rhombohedral Na2TiBr6 in No. 146; r2SCAN+rVV10; formation energy from the elements -1.50 eV/atom
monoclinic Ga6TeSe3S2 in No. 8, 2D sheet, 2-layer; PBE+D3(BJ); cleavage energy 0.31 J m⁻²
Sr2FeSnO6 in I4/m; r2SCAN+U; volume 12.4 Å^3/atom
Gd3FeO6 in Cmc21; r2SCAN+U; calculated band gap Eg 3.21 eV
triclinic Tm4Nb2O11 in No. 1; PBE; formation energy from the elements -3.26 eV/atom
orthorhombic KCu2VS4 in No. 40; r2SCAN; magnetization M 0.00 μB per atom
BaTiSO2 in P4/mmm; BLYP; volume 17.2 Å^3/atom
rhombohedral CsGeCl3 in No. 160; PBEsol (remark: doubtful); static k value 20.4
rhombohedral VSiF6 in No. 148; r2SCAN+U; E_compound − E_competing phases -47 meV per atom
cubic SrF2; MS2; calculated band gap Eg 7.25 eV
orthorhombic Tl2Mg3Te4 in No. 72; r2SCAN+rVV10; volume 33.3 Å^3/atom
trigonal LiCrSe2 in No. 164; HSE06; calculated band gap Eg 1.42 eV